Computed values

formula; space group; theory; electron effective mass mn* (density of states) [m_0]; Nc at 300 K [per cm³]; energy separation to the next conduction band [eV]; DOS effective mass m*_DOS (holes) [m_0]; hole effective density of states (Nv) at 300 K [per cm³]; energy separation ΔE to the next valence band [eV]
triclinic NaMg3AlMo5O20; P-1; r2SCAN; 12; 1.1e+21; 0.00; 13; 1.2e+21; 0.04